First-principles data

Within r²SCAN, Fe2Ba3PoO5 (P4/mmm) is found to have a magnetic moment per formula unit of 0.00 μB.